Q: What does Boltzmann equation in r2SCAN+U, with Ga's mass set to 180.9 give for MnFeGaO4 (Imma) (temperature: 300, mass of: Ga, mass: 180.9)?
A: The mean phonon Γ/ω at 300 K (r2SCAN+U BTE, atomic mass of one species altered) is 2.08 %, the interband tunnelling share of the lattice thermal conductivity at 300 K (Boltzmann equation, r²SCAN+U, modified mass for one element) is 3.23 %, the relative contribution of four-phonon processes to the scattering of heat-carrying modes at 300 K, from the r²SCAN+U Boltzmann transport equation with the atomic mass of one element modified is 4.1 % and the mean free path Λ50 at which the normalised cumulative κ_lat reaches 0.5 (r²SCAN+U BTE, one element's mass modified, T = 300 K) is 125.4 nm.